First-principles data

Formula & Space group & Method & Result \\
\hline
Hg$_3$BeSe$_2$Te$_2$ & Pmm2 & GGA-PBEsol & conventional cell volume 224.4 Å³; number of atoms in the cell 8 \\
barium beryllium nitride (BaBe$_2$N$_2$) & I4/mcm & r2SCAN+rVV10 & conventional cell volume (Z = 4) 266.2 Å³ \\